Mg9Se8I2 [P-3m1, No. 164] | r2SCAN+rVV10 | static k value 12.9
scheelite-type AgTcO4 | DFT-r2SCAN | static k value 9.0
LaLuO3 [P3m1, No. 156] | DFT-PBEsol | static k value 21.2 [measured: LaLuO3 (perovskite, Pnma): static permittivity 22 (single crystal)]
MgCdS2 [P3m1, No. 156], +0.5% strain applied along the [1-100] axis | DFT-PBE | static k value 8.1
layered LiCoO2 | DFT-PBEsol (remark: doubtful) | static k value 16.2
high-pressure δ-V2O5 | DFT-r2SCAN | static k value 92.6 [measured: V2O5 (Pmmn): static permittivity 14]
YScSi2O7 [C2, No. 5] | DFT-r2SCAN | static k value 9.6
Sc2InN3 [P-3m1, No. 164], at 1.5 GPa | DFT-PBE | static k value 47.7
ScTiTaO6 [P21/c, No. 14] | DFT-r2SCAN | static k value 29.5
LaBiNb2O8 [C2] | DFT-r2SCAN | static k value 45.9
ScInAl2N4 [P3m1, No. 156], -3% (10-10) biaxial strain, out-of-plane dimension fixed | DFT-PBEsol | static k value 10.6
WMoS4 [P-6m2, No. 187], +1.5% (0001) biaxial strain, out-of-plane dimension fixed | PBE+D3(BJ) | static k value 12.4
Cu4I3Br [P-43m, No. 215] | DFT-PBEsol (remark: doubtful) | static k value 8.1
AlOCl [Pmmn, No. 59] | r2SCAN+rVV10 | static k value 6.4
dolomite-type BaTi(BO3)2 [R-3] | DFT-HSE06 | static k value 16.5 [measured: static permittivity 11.5 (ceramic, at microwave frequency)]
Na6CdTe4 [P-42m, No. 111] | r2SCAN+rVV10 | static k value 8.4
Al4PAs3 [Amm2] | DFT-PBE | static k value 11.3
MgPb2S2Se [Immm], -2.4% biaxial strain in the (001) plane | DFT-PBE (remark: doubtful) | static k value 61.6
Bi2O2(C4O4) [C2/m, No. 12] | r2SCAN+rVV10 | static k value 32.3
corundum-type In2O3 [R-3c] | DFT-PBEsol (remark: doubtful) | static k value 12.8
TaO2(ClO2) [Cc, No. 9] | r2SCAN+rVV10 | static k value 50.0
K3V(O2)4 [I-42m] | DFT-r2SCAN | static k value 9.4
NaB5C [P4mm] | DFT-r2SCAN | static k value 8.7
ZrTi2S6 [P-31m, No. 162] | DFT-r2SCAN | static k value 77.0